Calculated properties

rhombohedral ScP2S6 (R3, rhombohedral), at 300 K by r²SCAN+rVV10 => phonon frequency at which cumulative κ_lat reaches 50% of the total 41 1/cm, phonon frequency at which cumulative κ_lat reaches 90% of the total 84 1/cm
tetragonal Al4NiIr2Ru(110) slab (P4mm, tetragonal), 4.2 Å film by HSE => mean density of states in a window of roughly ±0.2 eV centred on E_F 0.346 states/eV per atom
monoclinic InNiBa (C2/m, monoclinic) by r²SCAN => interband ε_2 at 0.5 eV 52, interband ε_2 at 0.75 eV 40, interband ε_2 at 1 eV 28, interband ε_2 at 1.25 eV 20, interband ε_2 at 1.5 eV 16, interband ε_2 at 2 eV 12
burpalite (ZrCaNa2Si2O7F2), substitutional Al impurity at the Si site, site 4e at 0.35 0.62 0.83 by r²SCAN with HSE06 band edges (remark: further charges may be stable) => ZPL energy for electron capture by the 0 charge state 4.93 eV, lattice reorganization energy λ (e⁻ capture, initial q = 0) 1.57 eV, average phonon energy ⟨ħω⟩ for electron trapping at a defect of charge 0 72 meV, S (Huang–Rhys, lower bound) for e⁻ capture at q = 0 21.8, classical barrier for nonradiative electron capture in the 0 charge state 1.79 eV, photoluminescence peak energy for radiative recombination of a conduction-band electron with the defect in charge state 0 3.35 eV
monoclinic Sn3PtO5 (Pc, monoclinic) by r²SCAN+rVV10 => ΔH_f -1.49 eV/atom
tetragonal BiAl2As(001) slab (I-42d, tetragonal), terminated by a half-occupied layer of Al, with BiAs beneath by r²SCAN+rVV10 => surface energy 0.92 J m⁻²
monoclinic ZnSrF4 (P2_1/c, monoclinic) by r²SCAN => dE_g/dP 27.6 meV/GPa, calculated hydrostatic deformation potential of the gap (dE_g/dlnV) -2.18 eV, calculated direct-gap volume deformation potential a_V -3.03 eV, bulk modulus 79.2 GPa
orthorhombic PdPtW (Imm2, orthorhombic) by GGA-PBEsol => ΔH_f -0.27 eV/atom
ScAl3N4(010) [wurtzite (11-20)]/GeSb2Te4(0001) interface by r²SCAN+rVV10 => ideal work of separation (W_sep) 0.44 J m⁻², shortest interatomic distance across the interface 2.91 Å, dipole potential step across the interface -0.07 eV
monoclinic GaAlLu2N4 (C2/m, monoclinic) by GGA-PBEsol => softest optical mode frequency at q = 0 (negative if unstable) 106.0 1/cm, orientationally averaged electronic relative permittivity ε_r,∞ 8.541, polarization-averaged long-wavelength refractive index 2.922
triclinic GaTlCl5 (P-1, triclinic) by r²SCAN+rVV10 => electric field gradient V_zz at Ga -3.71 ×10²¹ V/m², EFG asymmetry parameter η at the Ga site 0.84, Ga quadrupolar coupling constant C_Q (absolute value) 15.3 MHz, highest-frequency Ga NQR line 8.51 MHz
orthorhombic W14VTa (Cmmm, orthorhombic) by r²SCAN => density of states at the Fermi level with spin-orbit coupling 0.33 per eV per atom, cohesive energy per atom with spin-orbit coupling (SOC) 7.46 eV/atom